Calculations on rock-salt protactinium nitride (111) deposited on hexagonal tantalum disulfide (0001) with r2SCAN+rVV10 yield a work of interfacial separation of 4.08 J/m2, a shortest nearest-neighbour distance across the interface of 2.88 Å and a work function difference (PaN minus TaS₂) of -2.50 eV. Calculations on Na₂Mn(SeO₄)₂·2H₂O [P2₁/c] with r2SCAN+U shifted to the HSE06 gap yield a static refractive index n(0) of 1.66, a high-frequency dielectric constant ε_∞ of 2.74, an optical constant n at 589 nm of 1.68, a Δn(λ → ∞) of 0.020, an optical birefringence at 589 nm of 0.021 and a constringence of 48. Calculations on V₃W₆Cr₂ [C2/m] with r2SCAN yield a principal EFG component V_zz at the Cr site of 0.64 ×10²¹ V/m², a η_Q(Cr) of 0.96, a magnitude of C_Q(Cr) of 2.32 MHz and a position of the highest-frequency peak in the chromium NQR spectrum of 1.32 MHz. With r2SCANh, we obtain for C₆H₆S₆ [P2₁/c] (uniaxial strain ∥ [010]: +2.4%) a theoretical minimum vertical band gap of 3.409 eV. With r2SCAN, we obtain for La2PdPtZn [P21/m] a reflectance dip wavelength of 480 nm and a minimum reflectance of the dip of 42 %. With r2SCAN, we obtain for SrLa₂NiTe₅ [P2₁/m] an atomic volume of 31.0 Å^3/atom. With r2SCAN, we obtain for PdPt₂Cu [P4/mmm] a magnitude of C_Q(Cu) of 3.59 MHz and a position of the highest-frequency peak in the copper NQR spectrum of 1.80 MHz. With an index that was given by hand, we obtain for HfGeS₃ [Pnma] (gap: HSE06, wavelength: 193, period: 100, width: 30, height: 150) (remark: with an index that was given by hand) an extinction ratio of the wire grid at 193 nm of 45.0 dB, a 193 nm transmittance as a wire-grid polarizer of 28 %, a film refractive index at 193 nm of 2.15 and an extinction coefficient κ of the film at a wavelength of 193 nm of 1.16. With MACE-MPA-0 (machine-learned potential), we obtain for Ge₂C [I4̄m2] a formation energy per atom of 0.44 eV atom⁻¹. Calculations on RbKAgAs [P2₁/m] with r2SCAN+rVV10 yield an E_hull of 1 meV/atom, an E_coh of 2.47 eV atom⁻¹ and a theoretical density of 4.18 g/cm3. Calculations on an In_Al center in cubic Laves phase LaAl₂ (on 1 of 16 sublattice sites) with PET-MAD-S 1.6 (machine-learned potential) yield a substitution energy of -0.11 eV. Calculations on AuS3O9F3 [P21/c] with r2SCAN+rVV10 yield a formation energy per atom of -1.29 eV atom⁻¹. With r2SCAN, we obtain for Ti3In5 [P21/m] an average net Bader charge per Ti atom of 0.93 e and an average net Bader charge per In atom of -0.56 e. Calculations on Cu₆Au₅In [Cmmm] with r2SCAN yield an elastic constant C11 of 192 GPa, an elastic constant C12 of 115 GPa, an elastic constant C13 of 140 GPa, an elastic constant C22 of 190 GPa, an elastic constant C23 of 139 GPa and an elastic constant C33 of 150 GPa. Calculations on ZnSiO₃ [Ibam] with DD-RSH-CAM yield a theoretical widest DOS gap near the Fermi level E_F of 8.312 eV and a theoretical energy of the lowest unoccupied state relative to the highest occupied state of 8.312 eV. Calculations on α-SnF2 [C2/c] with r2SCAN yield a hole polaron coupling constant (Froehlich alpha) of 5.60 and a mean LO phonon frequency ω_LO of 38 meV. Calculations on a Nᵢ center in La(CN₂)Cl [P2₁/m] (μ_i fixed by the host's decomposition phases) with r2SCAN with HSE06 band edges (remark: further charges may be stable) yield a defect formation energy E^f for a mid-gap Fermi level of 4.59 eV. With r2SCAN, we obtain for RbRa₄O₅ [C2/m] an average net Bader charge per Rb atom of 0.80 e, an average net Bader charge per Ra atom of 1.54 e and an average net Bader charge per O atom of -1.39 e. Calculations on Nb₁₄WFe [P4/mmm] with r2SCAN yield a total DOS at the Fermi energy calculated with SOC of 1.10 per eV per atom and a spin-orbit-corrected cohesive energy E_coh of 6.30 eV atom⁻¹. With rVV10, we obtain for TiCr₂S₆ [C2/m] a net magnetic moment μ of 0.48 μ_B/atom. Calculations on a neutral Zn-on-Pd antisite in SrPdZnGe2 [I-4m2] (25-atom cell, from the pure elements) with r2SCAN (remark: doubtful) yield a formation energy of 0.72 eV. Calculations on Fr₂PdH₆ [Fm3̄m] (at 1 GPa) with HSE06 yield a theoretical band gap E_g of 4.32 eV. With LDA, we obtain for KRbTiF₄Cl₂ [Cm] a formation energy per atom of -2.98 eV atom⁻¹. Calculations on ZnGa₂GeN₄ [I4̄2m] with SCAN+rVV10 yield an atomic volume of 11.3 Å^3/atom. Calculations on matlockite-type BaIF [P4/nmm] (temperature: 300 K) with r2SCAN+rVV10 yield a lattice contribution to the thermal conductivity parallel to a of 2.6 W/mK, a b-direction phonon thermal conductivity k_ph of 2.6 W/mK and a lattice thermal conductivity along the c axis of 1.4 W/mK. Calculations on free carriers (electrons) in InS [I4/mmm] with r2SCAN+SOC (remark: The undoped crystal's own electrons and holes change the coefficient by 10 μV/K or more up to 10¹⁹ per cm³ at 600 K and up to 10²⁰ at 900 K, and the second set's often at heavier doping and lower temperature too. Those values hang on the gap, and on giving electrons and holes the same relaxation time. r2SCAN usually makes a gap too narrow. HSE06 gives these bands a gap of 0.63 eV) yield a thermoelectric power at 300 K and a carrier density of 1e+18 cm⁻³ of -464 uV/K, a thermoelectric power at 300 K and a carrier density of 1e+19 cm⁻³ of -273 uV/K, a thermoelectric power at 300 K and a carrier density of 1e+20 cm⁻³ of -104 uV/K and a thermoelectric power at 300 K and a carrier density of 1e+21 cm⁻³ of -27 uV/K. With r2SCAN, we obtain for Ca₃Pt₄Si₄ [Immm] an average net Bader charge per Ca atom of 1.45 e, an average net Bader charge per Pt atom of -1.59 e and an average net Bader charge per Si atom of 0.51 e. With r2SCAN, we obtain for Y₃Ge₂ [P4/mbm] an average net Bader charge per Y atom of 1.28 e and an average net Bader charge per Ge atom of -1.91 e. Calculations on W substituting for V in TaVSi2As2 [P4mm] (1 in 4) with PBEsol yield an a of 3.437 Å, a length of lattice vector c of 7.645 Å, an average of the 9 shortest interatomic distances from the doping site of 2.619 Å and a per-atom volume change ΔV/V_0 of 0.931 %. Calculations on a V_Ag (q = 0) center (site 1 of 2) in AgS₂ [P2/c] (24-atom host supercell, Ag-rich regime) with r2SCAN+D4 yield a formation energy of 1.60 eV. Calculations on monazite-type YPO₄ with PBEsol, at the ground state's structure yield an estimated E_C − E_5d(Ce³⁺) of 0.79 eV. Calculations on the (0001) BaSn₃ surface [P6₃/mmc] (BaSn₃ termination above BaSn₃) with r2SCAN yield a surface energy γ of 0.35 J/m2.